Calculated properties

compound  space group  case  method  remark  energy of formation [eV per atom]
Pd3TeS4Se  R3  -  r²SCAN+D3(BJ)  -  -0.32
PtAg3  P63/mmc  relaxed from Cmcm  r²SCAN+SOC  -  0.14
Sr3Ca3As4P2  P-62m  -  PET-OMAD-S+D3(BJ) (machine-learned potential)  -  -1.12
BiCuP2S6  R-3  -  r²SCAN+rVV10  -  -0.35
InGa2N3  Cm  -  r²SCAN+rVV10  -  -0.46
Zr3CO4  R-3m  -  r²SCAN+rVV10  -  -3.01
Dy3Sc2S7  C2/m  -  r2SCAN  -  -2.33
Pt0.25Pd0.75Ge  Pnma  substitutionally disordered alloy  r2SCAN  -  -0.44
FeCoB2  Pmc21  -  r2SCAN  -  -0.23
Cu3AuZn4  P4/mmm  -  r2SCAN  -  -0.13
Zr2AuAl2  P4/mbm  -  r2SCAN  -  -0.64
LaInS2  P63/mmc  -  r2SCAN  -  -1.64
FrEuI3  Cmcm  -  r²SCAN+rVV10  -  -1.83
NbFe4  I4/mmm  -  SCAN  doubtful: it includes the strain energy of another functional's geometry  -0.01
ZrRuCoAl  F-43m  -  LDA  -  -0.63
Ba2YInTe5  Cmc21  -  r²SCAN+D3  -  -1.58